Simulation summary

1. TaCu5Zn4 (P4/mmm): r2SCAN meta-GGA main component Vzz of the EFG tensor at Ta 14.1 ×10²¹ V/m², EFG asymmetry (Ta) 0.00, size of the Ta NMR quadrupolar coupling CQ 1083 MHz, highest Ta NQR frequency 232 MHz
2. Se₂SnSr (Pmn2₁): r2SCAN+rVV10 main component Vzz of the EFG tensor at Sr 2.25 ×10²¹ V/m², EFG asymmetry (Sr) 0.31, size of the Sr NMR quadrupolar coupling CQ 16.6 MHz, highest Sr NQR frequency 2.74 MHz, main component Vzz of the EFG tensor at Sn 5.87 ×10²¹ V/m², EFG asymmetry (Sn) 0.39
3. H₇LiMg₂Ru (P6₃/mmc): r2SCAN meta-GGA main component Vzz of the EFG tensor at Li -0.28 ×10²¹ V/m², EFG asymmetry (Li) 0.00, size of the Li NMR quadrupolar coupling CQ 0.274 MHz, highest Li NQR frequency 0.137 MHz, main component Vzz of the EFG tensor at Mg -0.50 ×10²¹ V/m², EFG asymmetry (Mg) 0.00
4. SrFe2Al3 (Cmcm): r2SCAN meta-GGA main component Vzz of the EFG tensor at Sr -6.55 ×10²¹ V/m², EFG asymmetry (Sr) 0.33, size of the Sr NMR quadrupolar coupling CQ 48.3 MHz, highest Sr NQR frequency 7.98 MHz, main component Vzz of the EFG tensor at Fe -8.46 ×10²¹ V/m², EFG asymmetry (Fe) 0.48
5. CdCl₆KU (P3̄1c): r2SCAN+U main component Vzz of the EFG tensor at Cl -5.40 ×10²¹ V/m², EFG asymmetry (Cl) 0.91, size of the Cl NMR quadrupolar coupling CQ 10.7 MHz, highest Cl NQR frequency 6.02 MHz
6. Ag₆InNO₁₁ (Fmm2): r2SCAN meta-GGA main component Vzz of the EFG tensor at In -0.39 ×10²¹ V/m², EFG asymmetry (In) 0.22, size of the In NMR quadrupolar coupling CQ 7.29 MHz, highest In NQR frequency 1.21 MHz, main component Vzz of the EFG tensor at N -1.04 ×10²¹ V/m², EFG asymmetry (N) 0.15
7. CoMnO₆Ru (P4₂nm): r2SCAN+U main component Vzz of the EFG tensor at Co -1.72 ×10²¹ V/m², EFG asymmetry (Co) 0.46, size of the Co NMR quadrupolar coupling CQ 17.5 MHz, highest Co NQR frequency 3.66 MHz, main component Vzz of the EFG tensor at Mn -3.65 ×10²¹ V/m², EFG asymmetry (Mn) 0.69
8. In₂LaNi₄Y₂ (C2/m): r2SCAN meta-GGA main component Vzz of the EFG tensor at In 15.4 ×10²¹ V/m², EFG asymmetry (In) 0.11, size of the In NMR quadrupolar coupling CQ 287 MHz, highest In NQR frequency 47.7 MHz
9. Ga₃GeTi₁₂ (Pmmm): r2SCAN meta-GGA main component Vzz of the EFG tensor at Ge -1.35 ×10²¹ V/m², EFG asymmetry (Ge) 0.17, size of the Ge NMR quadrupolar coupling CQ 6.38 MHz, highest Ge NQR frequency 1.06 MHz
10. Ge₂Mn₃ (R3̄m): r2SCAN meta-GGA main component Vzz of the EFG tensor at Mn -5.29 ×10²¹ V/m², EFG asymmetry (Mn) 0.48, size of the Mn NMR quadrupolar coupling CQ 42.2 MHz, highest Mn NQR frequency 12.1 MHz
11. Ba₃I₂O₅W (Cmcm): r2SCAN meta-GGA main component Vzz of the EFG tensor at W 35.8 ×10²¹ V/m², EFG asymmetry (W) 0.05
12. S₄Sc₅Sn (I4/m): r2SCAN meta-GGA main component Vzz of the EFG tensor at Sn -0.74 ×10²¹ V/m², EFG asymmetry (Sn) 0.00, main component Vzz of the EFG tensor at S -0.82 ×10²¹ V/m², EFG asymmetry (S) 0.20, size of the S NMR quadrupolar coupling CQ 1.38 MHz, highest S NQR frequency 0.696 MHz
13. LiO₈PbRu₂ (C2/m): r2SCAN meta-GGA main component Vzz of the EFG tensor at Li -0.06 ×10²¹ V/m², EFG asymmetry (Li) 0.46, size of the Li NMR quadrupolar coupling CQ 0.059 MHz, highest Li NQR frequency 0.031 MHz, main component Vzz of the EFG tensor at Pb -13.2 ×10²¹ V/m², EFG asymmetry (Pb) 0.30
14. O₈ReSm₃ (P2₁/c): r2SCAN meta-GGA main component Vzz of the EFG tensor at Re 11.8 ×10²¹ V/m², EFG asymmetry (Re) 0.54, size of the Re NMR quadrupolar coupling CQ 553 MHz, highest Re NQR frequency 158 MHz
15. BiDyRh (P6̄2m): r2SCAN meta-GGA main component Vzz of the EFG tensor at Bi 20.6 ×10²¹ V/m², EFG asymmetry (Bi) 0.78, size of the Bi NMR quadrupolar coupling CQ 210 MHz, highest Bi NQR frequency 33.2 MHz
16. As₃Ca₂MnPd₄ (P4̄m2): r2SCAN meta-GGA main component Vzz of the EFG tensor at Ca -0.94 ×10²¹ V/m², EFG asymmetry (Ca) 0.92, size of the Ca NMR quadrupolar coupling CQ 0.928 MHz, highest Ca NQR frequency 0.181 MHz, main component Vzz of the EFG tensor at Mn 1.07 ×10²¹ V/m², EFG asymmetry (Mn) 0.00
17. F₅LiNaPd (C2/c): r2SCAN meta-GGA main component Vzz of the EFG tensor at Na 1.79 ×10²¹ V/m², EFG asymmetry (Na) 0.06, size of the Na NMR quadrupolar coupling CQ 4.50 MHz, highest Na NQR frequency 2.25 MHz, main component Vzz of the EFG tensor at Li 0.06 ×10²¹ V/m², EFG asymmetry (Li) 0.24
18. La₈MgZn₂ (C2/m): r2SCAN meta-GGA main component Vzz of the EFG tensor at Mg 0.52 ×10²¹ V/m², EFG asymmetry (Mg) 0.39, size of the Mg NMR quadrupolar coupling CQ 2.51 MHz, highest Mg NQR frequency 0.733 MHz, main component Vzz of the EFG tensor at Zn -0.86 ×10²¹ V/m², EFG asymmetry (Zn) 0.64
19. PS₂Sc₃ (Immm): r2SCAN meta-GGA main component Vzz of the EFG tensor at P 0.79 ×10²¹ V/m², EFG asymmetry (P) 0.31, main component Vzz of the EFG tensor at S -0.66 ×10²¹ V/m², EFG asymmetry (S) 0.04, size of the S NMR quadrupolar coupling CQ 1.11 MHz, highest S NQR frequency 0.556 MHz
20. AlIn₃Sr₂ (Cm): r2SCAN meta-GGA main component Vzz of the EFG tensor at Al -0.52 ×10²¹ V/m², EFG asymmetry (Al) 0.10, size of the Al NMR quadrupolar coupling CQ 1.83 MHz, highest Al NQR frequency 0.548 MHz
21. BaAu2BiAs (P21/m): r2SCAN+rVV10 main component Vzz of the EFG tensor at Ba -1.92 ×10²¹ V/m², EFG asymmetry (Ba) 0.82, size of the Ba NMR quadrupolar coupling CQ 10.9 MHz, highest Ba NQR frequency 6.05 MHz, main component Vzz of the EFG tensor at Bi -49.4 ×10²¹ V/m², EFG asymmetry (Bi) 0.27
22. Co₂Hf₂Y (I4/mmm): r2SCAN meta-GGA main component Vzz of the EFG tensor at Y 4.79 ×10²¹ V/m², EFG asymmetry (Y) 0.00, main component Vzz of the EFG tensor at Hf 17.9 ×10²¹ V/m², EFG asymmetry (Hf) 0.00, size of the Hf NMR quadrupolar coupling CQ 1459 MHz, highest Hf NQR frequency 313 MHz
23. Ag₄RuY₅ (P4/mmm): r2SCAN meta-GGA main component Vzz of the EFG tensor at Ru 1.40 ×10²¹ V/m², EFG asymmetry (Ru) 0.00, size of the Ru NMR quadrupolar coupling CQ 15.6 MHz, highest Ru NQR frequency 4.67 MHz
24. La2MgSb2 (P4/mbm): r2SCAN+rVV10 main component Vzz of the EFG tensor at La -8.47 ×10²¹ V/m², EFG asymmetry (La) 0.17, size of the La NMR quadrupolar coupling CQ 42.2 MHz, highest La NQR frequency 9.02 MHz, main component Vzz of the EFG tensor at Mg -0.53 ×10²¹ V/m², EFG asymmetry (Mg) 0.00